Computed values

## beta-Si3N4 [P63/m], C on N's site next to interstitial O
HSE06 results
pair binding energy ((C_N-O_i)^{2+} from C_N^{+} + O_i^{+}, energy cost of separating the pair): 2.59 eV
pair binding energy ((C_N-O_i)^{+} from C_N^{+} + O_i^{0}, energy cost of separating the pair): 2.06 eV
pair binding energy ((C_N-O_i)^{0} from C_N^{0} + O_i^{0}, energy cost of separating the pair): 1.90 eV
pair binding energy ((C_N-O_i)^{-} from C_N^{-} + O_i^{0}, energy cost of separating the pair): 2.53 eV

## Pt3Ti2CuAl6 [Cmmm]
r²SCAN results
crystallographic density Dx: 8.579 g/cc
mean nearest-neighbor separation: 2.701 Å
a-axis length: 5.610 Å
lattice parameter b: 16.82 Å
lattice constant c: 3.720 Å
mean bond length between the Ti site and its 14 nearest neighbours: 2.893 Å

## SrTeS3 [Pnma]
r2SCAN+rVV10 results
mean Sr Bader volume: 20.2 Å3
mean Te Bader volume: 21.9 Å3
mean S Bader volume: 29.9 Å3

## Ni2GeO4 [Fd-3m]
rMS-RPBEl results
calculated widest DOS gap near the Fermi level EF: 1.724 eV
calculated electronic gap between occupied and empty levels: 1.724 eV

## YBiIrO6 [P-31c]
r2SCAN + spin-orbit coupling results
magnetocrystalline anisotropy constant: 7.82 MJ/m³
MCA energy: 6.1 meV per magnetic atom

## CuMgVO4 [Cmcm], Al substituting for Mg (Al_Mg), under the most favorable growth conditions for the defect
r2SCAN with HSE06 band edges results
remark: further charges may be stable
defect formation energy of the +1 charge state for EF at the valence band edge: -0.30 eV
defect formation energy of the 0 charge state for EF at the valence band edge: 1.64 eV

## TiAl (101)/BAs (110)
r2SCAN+rVV10 results
minimum atom–atom distance between film and substrate: 2.23 Å
dipole-induced potential shift at the interface: -0.391 eV

## Ba5In5Si [P-6m2]
r²SCAN results
In–In nearest-neighbor distance: 2.97 Å
first-neighbor distance r(Ba–In): 3.44 Å
first-neighbor distance r(Ba–Si): 3.60 Å

## FePd2Ge3 [Pnma]
r²SCAN results
compression modulus: 130 GPa

## CaGdPd4In2 [P-6m2], 155Gd Mössbauer spectrum
r²SCAN results
Gd IS (vs. SmPd3 source): 0.27 mm/s
quadrupole coupling eQV_zz at the Gd site: -4.00 mm/s
Vzz at the Gd nucleus: -9.09 ×10²¹ V/m²
gadolinium electric field gradient (EFG) asymmetry parameter: 0.02

## Sc2SiGeO7 [Cm], -2.25% biaxial strain parallel to (001)
r²SCAN results
low-frequency dielectric constant: 10.7

## Ag2ZnSiTe4 [I-4], N substituting for Te (N_Te), under the most favorable growth conditions for the defect
r2SCAN+rVV10 with HSE06 band edges results
defect formation enthalpy with the Fermi energy at midgap: 3.03 eV

## AlTe [C2/m]
rVV10 results
highest Γ-point phonon frequency of the simulation cell: 419.7 1/cm

## Na2CaCeTe4 [P2/m]
r2SCAN+rVV10 results
electron effective mass along the b axis: 14 mₑ

## Ba2Ni2Cu [R-3m]
r2SCAN+rVV10 results
E_hull: 3 meV atom⁻¹
cohesive energy (E_coh): 3.68 eV atom⁻¹
crystallographic density Dx: 5.46 g/cc

## Ba2WO5 [Pnma]
r²SCAN results
effective hole mass parallel to b: 4.0 mₑ
effective hole mass parallel to a: 6.9 mₑ
m*h,∥c: 10 mₑ

## Ge8Ru2AsP7 [P1], near configuration
HISS results
calculated widest DOS gap near the Fermi level EF: 2.335 eV
calculated electronic gap between occupied and empty levels: 2.335 eV

## LiPdF6 [R-3]
HSE06 results
max. abs. magnetic moment per Pd atom (within atomic spheres): 0.43 Bohr magnetons

## Tb3Mn3Ga2Si [P-62m]
r²SCAN results
Ga 4p orbital occupancy per atom: 2.7
occupied Ga 4p band center relative to the Fermi level: -1.68 eV
Si 3p orbital occupancy per atom: 3.5
occupied Si 3p band center relative to the Fermi level: -3.01 eV

## NdSiBO5 [P31]
HSE06 results
crystallographic density Dx: 4.91 g/cc
E_compound − E_competing phases: -19 meV atom⁻¹

## SrCu12 [C2/m], neutral Cu vacancy (V_Cu) (12-fold site), 26-atom cell, Cu-rich growth conditions
r2SCAN+rVV10+SOC results
remark: doubtful: it includes the strain energy of another functional's geometry
ΔEf: 1.01 eV

## tetragonal LaVO4 [I41/amd], interstitial H, in the growth that favours it most
r2SCAN with HSE06 band edges results
defect formation enthalpy with the Fermi energy at midgap: 0.15 eV

## Zr3RuRh2 [P4/mmm]
r²SCAN results
real relative permittivity (n² − k²) at 633 nm: -1.4
dielectric loss factor ε″ at 633 nm wavelength: 14

## TaNbAu [P21/m]
r²SCAN results
hyperbolic bandwidth: 0.00 eV
average imaginary part of the interband relative permittivity (800–2500 nm): 57